Task: estimate the r2SCAN + spin-orbit coupling result for C6H4Cu2N4S2 [No. 14] (remark: The undoped crystal's own electrons and holes change the coefficient by 10 μV/K or more up to 10¹⁹ per cm³ at 900 K, and the second set's often at heavier doping and lower temperature too. Those values hang on the gap, and on giving electrons and holes the same relaxation time. r2SCAN usually makes a gap too narrow. HSE06 gives these bands a gap of 2.05 eV).
Answer: Seebeck coefficient at zero doping and 600 K with 1/τ(E) ∝ DOS(E) 722 μV K⁻¹ and Seebeck coefficient at zero doping and 900 K with 1/τ(E) ∝ DOS(E) 504 μV K⁻¹